DFT results

| Compound | Symmetry | Theory | Formation energy per atom [eV/atom] |
|---|---|---|---|
| tetragonal Hg3CsCl6 | No. 139 | r2SCAN+rVV10 | -1.01 |
| monoclinic V3NbO4 | No. 3 | r2SCAN+U | -1.95 |